Formula & Space group & System & experiment & Method & Remark & Average electron effective mass [mₑ] \\
\hline
Zn6S2Te3Se & P1 & at 4 GPa & - & PBEsol & - & 0.12 \\
Cd2PbSe2S2 & Fmm2 & - & - & TASK & - & 0.30 \\
Se5 Sn1 Sr4 & I4 & - & - & r2SCAN+rVV10 & - & 0.37 \\
Cl3 Er5 O10 Se2 & C2/m & - & - & r2SCAN & - & 1.70 \\
Sr2RhTaO6 & Fm-3m & - & - & r2SCAN & - & 0.48 \\
Ge1 S2 Sn1 & Pm & - & - & r2SCAN+rVV10 & - & 0.32 \\
C$_{3}$H$_{5}$ClN$_{2}$Se & P2$_{1}$/c & - & - & r2SCAN+D3(BJ) & doubtful & 2.47 \\
w-BN & P6$_{3}$mc & - & - & r2SCAN, without spin-orbit coupling, over all directions & - & 0.41 \\
Cl6 Co1 Rb1 Sb1 & P312 & - & - & r2SCAN+U+rVV10 & - & 26.00 \\
Ge1 Pu1 Rb1 S3 & P2$_{1}$/m & - & - & r2SCAN+rVV10 & - & 0.73 \\
Ag1 O8 Pa1 V2 & P$\bar{3}$m1 & - & - & r2SCAN & - & 2.30 \\
Mg2IrH7 & R-3m & - & - & r2SCAN & - & 0.62 \\
Mg1 Mn3 O14 P4 & P2$_{1}$/c & - & - & r2SCAN+U & - & 0.55 \\
SiZr3SnO10 & R3m & - & - & PBEsol & - & 1.12 \\
hexagonal diamond Si & P6$_{3}$/mmc & under +0.75% shear between [0001] and [1$\bar{1}$00] & unstrained Si (phase not stated): electron mass 0.19 m_e (lowest value of the anisotropic mass) & LDA & doubtful: the gap is so narrow that the bands may be inverted & 0.27 \\
Bi15 O48 Sr1 Ti12 & P1 & - & - & r2SCAN & - & 3.90 \\
Al1 Mg1 O6 Sb1 Zn1 & R3 & - & - & HSE06 & - & 0.33 \\
Cs1 F1 O3 S1 & P2$_{1}$/c & - & - & r2SCAN & - & 0.53 \\
Ga2AlPAs2 & P3m1 & - & - & SCAN & - & 0.08 \\
S1 Se5 Zn6 & P3m1 & - & - & r2SCAN & - & 0.14 \\
Ag2 Hg1 Se2 Si1 Te2 & Fmm2 & - & - & r2SCAN+rVV10 & - & 0.10 \\
NaTlCaBr4 & Imma & - & - & r2SCAN+rVV10 & - & 0.82 \\
Cs$_{2}$CrCl$_{5}$·4H$_{2}$O & C2/c & - & - & r2SCAN+U & - & 13.00 \\
O10 Sr4 Zr3 & I4/mmm & +1% uniaxial deformation along [100] & - & PBEsol & - & 0.51 \\
Ag2Al2STe3 & P1 & P1 order with 42% unlike pairs & - & LDA & - & 0.12 \\
Bi5 Nb4 Rh5 & I$\bar{4}$ & - & - & r2SCAN & - & 0.67 \\
C$_{3}$H$_{20}$N$_{4}$Se$_{10}$ & Fmm2 & constrained to the C$_{3}$H$_{20}$N$_{4}$S$_{10}$ lattice & - & rVV10 & - & 0.90 \\
C$_{9}$H$_{6}$Br$_{3}$N & P$\bar{1}$ & - & - & r2SCAN+rVV10 & - & 5.70 \\
Br8 Ca3 Na2 & C2/m & - & - & r2SCAN+rVV10 & - & 0.42 \\
LaPuH2I4 & P-6m2 & - & - & r2SCAN+rVV10 & - & 10.00 \\
CsTlGeSeS2 & C2/m & - & - & r2SCAN+rVV10 & - & 1.10 \\
Cl2 Cs2 I4 Nb1 & I4/mmm & - & - & r2SCAN+rVV10 & - & 2.40 \\